Simulation summary

r²SCAN+rVV10 and r²SCAN gives TcO3F (space group P21/c) an electron Frohlich coupling of 5.05, an electron polaron binding of 238 meV, an electron polaron mass of 17 m_e and a mean longitudinal polar phonon of 43 meV.

r²SCAN+rVV10 and r²SCAN gives monoclinic bismuth diselenide (space group No. 12) an electron Frohlich coupling of 0.508, an electron polaron binding of 8.1 meV, an electron polaron mass of 0.18 m_e, a hole Frohlich coupling of 0.791 and a hole polaron binding of 13 meV.

r²SCAN+rVV10 and r²SCAN gives In(IO3)3 (space group R-3) an electron Frohlich coupling of 3.11, an electron polaron binding of 140 meV, an electron polaron mass of 1.9 m_e and a mean longitudinal polar phonon of 43 meV.

r2SCAN meta-GGA predicts that orthorhombic Ba4Ti3O10 (space group No. 42) has an electron Frohlich coupling of 3.35, an electron polaron binding of 268 meV, an electron polaron mass of 4.6 m_e and a mean longitudinal polar phonon of 76 meV.